[HSE06] I4La3Na (P63mc, no. 186): theoretical electronic band gap = 0.00 eV
[HSE06] O3Pb2Rb2 (I213, no. 199): theoretical electronic band gap = 2.48 eV